Computed values

1. Ca2W3O8 in Cm: strained cells' levels (r2SCAN, without spin-orbit coupling) electrons' deformation potential 0.8 eV
2. CdBiTeI$_3$ in #156, temperature: 900, bands: hse06, carriers: electrons, doping: 19: strained cells' levels (r2SCAN, without spin-orbit coupling) electrons' deformation potential 3.6 eV